{"formula": "V2HfN", "sg": "P4/nmm", "case": "in the HfTa2N lattice", "xc": "PBEsol+DMFT", "linear specific heat coefficient γ [mJ/(mol K²)]": 31.632}
{"formula": "AlIn2N3", "sg": "Cmc2_1", "xc": "r²SCAN, harmonic", "ω_upper/ω_lower of the lowest phonon gap (r2SCAN, 1 if none)": 1.3, "r2SCAN-calculated energy of zero-point motion [meV per atom]": 73.9, "lattice vibrational entropy (r2SCAN, T = 298 K) [J/(mol K)]": 108.6}
{"formula": "Sn2InFe3", "sg": "P6/mmm", "xc": "PBEsol+DMFT", "remark": "not the ground state", "linear specific heat coefficient γ [mJ/(mol K²)]": 196.08}
{"formula": "CuSr2O3", "sg": "Immm", "case": "uniaxial [001] strain of -1%", "xc": "PBEsol+DMFT", "remark": "doubtful: the run may have ended in a false, metastable or unconverged electronic or spin state", "linear specific heat coefficient γ [mJ/(mol K²)]": 2.604}